Simulation summary

Crystal & Symmetry & Theory & Result \\
\hline
CdSnGeZnS4 & Pm & PBEsol & electron effective mass 0.46 m_e \\
NiTe₃Ti & R3̄, #148 & r2SCAN & spin polarisation of the current, negative for the minority spin -33 %; lowest plasma frequency of any direction 1.49 eV; highest plasma frequency of any direction 1.75 eV; resistivity times mean free path 61.6 10⁻¹⁶ Ω m²; resistivity times mean free path, along the best axis 49.8 10⁻¹⁶ Ω m²; resistivity times mean free path, along the worst axis 69.8 10⁻¹⁶ Ω m² \\
Fe₇Si₂Y₃ & R3̄m, #166 & r2SCAN & plasma frequency 1.76 eV; rms Fermi velocity 1.91 ×10⁵ m/s; resistivity times mean free path 34.5 ×10⁻¹⁶ Ω m²; lowest plasma frequency 1.55 eV; highest plasma frequency 2.12 eV; resistivity times mean free path along best axis 27.7 ×10⁻¹⁶ Ω m² \\
AgCa₅Zn₂ & I4/mcm, #140 & r2SCAN & mean Bader basin volume (Ca) 18.2 Å³; mean Bader basin volume (Ag) 59.6 Å³; mean Bader basin volume (Zn) 41.6 Å³ \\